Calculated properties

According to r2SCAN, Y2RuCu3Ga4 in P-4m2 has an Y 4d orbital occupancy per atom of 2.0, an yttrium 4d band centre (filled states only, Fermi level at zero) of -2.48 eV, a Ru 4d orbital occupancy per atom of 7.5, a ruthenium 4d band centre (filled states only, Fermi level at zero) of -2.02 eV, a Cu 3d orbital occupancy per atom of 9.7 and a copper 3d band centre (filled states only, Fermi level at zero) of -3.54 eV.
At the r²SCAN+rVV10 level, Nb₂Te₃ in C2/m, monoclinic shows a ρλ product along the least favorable axis of 75.5 ×10⁻¹⁶ Ω m².
At the r²SCAN+rVV10 level, a film of cubic ThSe(100) on hexagonal WC(101̄0) shows a work per unit area to separate the interface into two free surfaces of 3.82 J/m², a minimum interfacial distance of 2.70 Å and a contact potential difference Φ(ThSe) − Φ(WC) of -2.62 eV.
According to r2SCAN, Sc₃Ag in Immm, orthorhombic has a bandwidth of hyperbolic dispersion of 0.00 eV and an interband ε2 averaged over 800–2500 nm of 35.
At the r²SCAN+rVV10 with HSE06 band edges level, I4/mmm Ba2PbO4(001) on P63/mmc BN(0001) shows a valence band lineup (Ba₂PbO₄ measured from BN) of 1.67 eV and a conduction band lineup (Ba₂PbO₄ measured from BN) of -1.43 eV.
At the r2SCAN level, Ca4AsNSe in I4mm (at 300 K) shows a single-grain lattice thermal conductivity κl (a axis, 100 nm grain) of 1.9 W/mK, a single-grain lattice thermal conductivity κl (b axis, 100 nm grain) of 1.9 W/mK and a κL along c in a single 100 nm grain of 1.2 W/mK.
At the r2SCAN level, MoB4 in P63/mmc shows a calculated band gap of 0.00 eV.
According to r²SCAN+rVV10, Cs₂EuCl₄ in I4/mmm, tetragonal has a hull distance of 25 meV atom⁻¹, a cohesion energy of 3.84 eV atom⁻¹ and a theoretical density of 3.52 g/cm3.
According to r²SCAN+rVV10, CaHPO₃·H₂O in P2₁/c, monoclinic has a hull distance of 18 meV atom⁻¹, a cohesion energy of 4.72 eV atom⁻¹ and a theoretical density of 2.46 g/cm3.
According to r2SCAN, Sr2Pd2ZnGa in Ibam has an average Sr Bader charge of 1.31 e, an average Pd Bader charge of -1.42 e, an average Zn Bader charge of 0.06 e and an average Ga Bader charge of 0.16 e.
At the r²SCAN+rVV10 level, a film of tetragonal Cr₅B₃(112) on hexagonal ZnS(101̄0) [4H polytype] (remark: this method failed a lab check: work of separation) shows a work per unit area to separate the interface into two free surfaces of 2.18 J/m².
According to r2SCAN, Er₂Al in Pnma, orthorhombic has a single-crystal elastic constant C11 of 102 GPa, a single-crystal elastic constant C12 of 31.5 GPa, a single-crystal elastic constant C13 of 31.6 GPa, a single-crystal elastic constant C22 of 112 GPa, a single-crystal elastic constant C23 of 56.5 GPa and a single-crystal elastic constant C33 of 95.1 GPa.
At the r2SCAN level, LaSi₂P₆ in Cmc2₁, orthorhombic shows a mh* along c of 1.1 mₑ, a hole mass along the a-axis of 2.3 mₑ and a hole effective mass along the b axis of 29 mₑ.
According to PBEsol, Mo₂SiP in Pmc2₁, orthorhombic (SL with (m, n) = (1, 1)) has a highest zone-center phonon frequency of the computed cell of 418.1 cm-1.
According to r2SCAN, Ti₆O in P3̄1m, trigonal (+2% isotropic strain within the (112̄0) plane) has a near-Fermi-level density of states (DOS, window half-width ≈ 0.2 eV) of 0.767 states/eV per atom, an elastic strain energy of 9.182 meV atom⁻¹ and a mean in-plane normal stress in the tension-positive convention of 4.524 GPa.
At the r2SCAN level, S in place of Si at the interface of SiO2 on Si(110), graded model (1.59×10¹⁴ per cm²) (remark: another sort of site lies lower; energies inside the oxide are probably several eV too high; a lone dopant may differ; an idealized interface; this method failed its lab check) shows an interfacial substitutional (O site) energy offset from the main interface site of -2.01 eV, a site energy when replacing silicon in the interior of SiO₂, with the main interface site taken as zero of 8.05 eV and a site energy when replacing oxygen in the interior of SiO₂, with the main interface site taken as zero of -1.34 eV.